WSe₃ (space group Pm3̄m) was studied in DFT-PBE, where its conventional cell volume (Z = 1) equals 121.0 Å³. Within DFT-r2SCAN, CsSrCO₃F (space group P6̄m2) is found to have a volume of the conventional unit cell of 123.2 Å³ and a number of atoms in the cell of 7.